DFT results

We ran r2SCAN+rVV10 on Ba3Tl4Sb4 (No. 71) and found that its g(E_F) is 0.18 per eV per atom.
When PtAgBi6 (No. 148) is calculated with r2SCAN+rVV10, the g(E_F) is 0.43 per eV per atom.
When Sc3MgO (No. 8) is calculated with r²SCAN, the g(E_F) is 0.67 per eV per atom.
We ran r²SCAN on Sc3RuPt2Ge3 (No. 38) and found that its g(E_F) is 0.49 per eV per atom.
When HfCu2Zn3 (P63/mmc) is calculated with r²SCAN, the g(E_F) is 0.36 per eV per atom.
We ran r²SCAN on Cr2Rh2N (R-3m) and found that its g(E_F) is 0.71 per eV per atom.
When TiVW14 (No. 65) is calculated with r²SCAN, the g(E_F) is 0.35 per eV per atom.
We ran r²SCAN on TmTiGe (No. 129) and found that its g(E_F) is 0.39 per eV per atom.
When Sc3AuGa5 (No. 189) is calculated with r²SCAN, the g(E_F) is 0.33 per eV per atom.
When Ba2Ag3AuGa4 (No. 115) is calculated with r²SCAN, the g(E_F) is 0.57 per eV per atom.
We ran r²SCAN on MgZr4Zn3 (P4/mmm) and found that its g(E_F) is 0.23 per eV per atom.
We ran r²SCAN on CaMg2 (No. 139) and found that its g(E_F) is 0.46 per eV per atom.